DFT results

r2SCAN and r2SCAN+rVV10 run on WMo3Se4S4 (space group P3m1) finished: electronic permittivity = 12.1, ionic permittivity = 0.19, refractive index = 3.48, birefringence = 1.404, reflectance below the gap = 0.307, electronic polarisability = 43.6 Å³ per formula unit
r²SCAN run on Gd4TiO4Se4 (space group C2/m, #12) finished: bulk over shear modulus = 1.85, longitudinal sound speed = 4.43 km/s, transverse sound speed = 2.49 km/s, mean sound speed = 2.77 km/s, Debye temperature = 305 K, minimum lattice thermal conductivity = 0.72 W/(m K)